DFT results

Bi₂O₂S (bismuth oxysulfide) (Pnnm, orthorhombic)
functional: DFT-r2SCAN
volume of the conventional unit cell: 180.5 Å³
number of atoms in the cell: 10
volume per atom: 18.05 Å³

In₂GaYN₄ (Pm, monoclinic)
functional: MACE-MPA-0 (machine-learned potential)
unit cell volume (Z = 1): 123.9 Å³
volume per atom: 15.48 Å³

NaClO3 (P213)
functional: PET-OMat (a learned potential that was trained on PBE), at its own relaxed structure and not DFT's
conventional cell volume: 298.4 Å³
number of formula units Z: 4
volume per atom: 14.92 Å³

alpha-NaHg
functional: DFT-r2SCAN
volume of the conventional unit cell: 401.9 Å³
number of formula units Z: 8

BaLa2O4 (Fd-3m)
functional: DFT-PBE
unit cell volume: 1166 Å³
number of atoms in the cell: 56

W₃Rh₅ (Cmmm, orthorhombic)
functional: DFT-r2SCAN
conventional cell volume: 230.1 Å³
number of formula units Z: 2
volume per atom: 14.38 Å³

Ag₃LiS₂ (Ibam, orthorhombic)
functional: DFT-PBEsol
cell volume V: 496.4 Å³
number of atoms in the cell: 24

rock salt indium nitride (Fm3̄m, cubic)
functional: PBE+D3(BJ)
unit cell volume: 101.8 Å³
number of atoms in the cell: 8